La3BiAl2O9 [P4/mmm] by DFT (PBEsol) => cell volume (15 atoms) 192.6 Å³, volume per atom 12.84 Å³
Cu2NiSnS4 [Fmm2] by WC => cell volume (Z = 4) 599.4 Å³
Se [Pm-3m] by MACE-MPA-0 (machine-learned potential) => cell volume (1 atom) 23.45 Å³
Al3InGa2As6 [P1] by MACE-MPA-0 (machine-learned potential) => cell volume (Z = 1) 293.0 Å³